| Formula | Space group | Functional | Optical reflectivity R at 450 nm [%] | Optical reflectivity R at 550 nm [%] | Optical reflectivity R at 633 nm [%] | Optical reflectivity R at 650 nm [%] |
|---|---|---|---|---|---|---|
| monoclinic Mg8Pt2Sn | C2/m | r2SCAN | 65 | 69 | 67 | 67 |
| tetragonal Ga2LaMg4 | P42/mnm | r2SCAN | 61 | 63 | 67 | 67 |
| Sc2Ni2Si | C2/c | r2SCAN | 48 | 48 | 53 | 53 |
| orthorhombic Ge5La2Pd3 | Ibam | r2SCAN | 49 | 50 | 54 | 54 |
| BaNiGa4 | Pmma | r2SCAN | 58 | 57 | 55 | 54 |
| Ba3Zn2Sn7 | Cmmm | r2SCAN | 53 | 59 | 61 | 62 |
| tetragonal Bi2IrZr4 | I4/mcm | r2SCAN | 41 | 47 | 50 | 49 |
| cubic HgOSc3 | Pm-3m | r2SCAN | 51 | 60 | 59 | 58 |